DFT results

With r²SCAN+rVV10 shifted to the HSE06 gap, we obtain for Tl2CdInCl5 (Immm) a refractive index at 589 nm (along a) of 2.05, a refractive index at 589 nm (along b) of 2.04 and a refractive index at 589 nm (along c) of 2.09. With r²SCAN+rVV10 shifted to the HSE06 gap, we obtain for Cs2Sc2HfSe6 (C2/m) a refractive index at 589 nm (perpendicular to the ab plane) of 2.45, a refractive index at 589 nm (along a) of 2.80 and a refractive index at 589 nm (along b) of 2.80. Calculations on V3(PO4)4 (P21/c) with r²SCAN+U shifted to the HSE06 gap yield a refractive index at 589 nm (at 46° from c) of 1.96, a refractive index at 589 nm (along b) of 1.97 and a refractive index at 589 nm (at 22° from a) of 2.04. With r²SCAN+U+rVV10 shifted to the HSE06 gap, we obtain for RbSrTiCl6 (Cc) a refractive index at 589 nm (along c) of 1.80, a refractive index at 589 nm (along b) of 1.82 and a refractive index at 589 nm (along a) of 1.83. Calculations on Rb2Pb3Cl8 (C2/m) with r²SCAN shifted to the HSE06 gap + SOC yield a refractive index at 589 nm (at 5° from a) of 1.86, a refractive index at 589 nm (nearly perpendicular to the ab plane) of 1.88 and a refractive index at 589 nm (along b) of 1.89. Calculations on Cs2OsBrCl5 (I4mm) with r²SCAN+rVV10 shifted to the HSE06 gap yield a refractive index at 589 nm (across c) of 1.99 and a refractive index at 589 nm (along c) of 1.98. Calculations on K3Li2AuF9 (C2/m) with r²SCAN shifted to the HSE06 gap yield a refractive index at 589 nm (at 4° from c) of 1.71, a refractive index at 589 nm (at 45° from a) of 1.74 and a refractive index at 589 nm (at 44° from b) of 2.04. With r²SCAN+U shifted to the HSE06 gap, we obtain for harmunite (CaFe2O4) a refractive index at 589 nm (along a) of 2.26, a refractive index at 589 nm (along b) of 2.33 and a refractive index at 589 nm (along c) of 2.32. Calculations on K9BiP4S16 (P21212) with r²SCAN+rVV10 shifted to the HSE06 gap yield a refractive index at 589 nm (along a) of 2.19, a refractive index at 589 nm (along b) of 2.29 and a refractive index at 589 nm (along c) of 2.22. Calculations on SrRuIrO6 (P312) with r²SCAN shifted to the HSE06 gap yield a refractive index at 589 nm (across c) of 4.28 and a refractive index at 589 nm (along c) of 3.36. Calculations on C15H13Cl2NO2 (P-1) with r²SCAN+rVV10 shifted to the HSE06 gap yield a refractive index at 589 nm (at 33° from a) of 1.69, a refractive index at 589 nm (at 3° from b) of 1.88 and a refractive index at 589 nm (at 53° from c) of 1.98. Calculations on PbC2O4 (P-1) with r²SCAN+rVV10 shifted to the HSE06 gap yield a refractive index at 589 nm (at 32° from c) of 1.82, a refractive index at 589 nm (at 19° from a) of 1.94 and a refractive index at 589 nm (at 12° from b) of 2.03.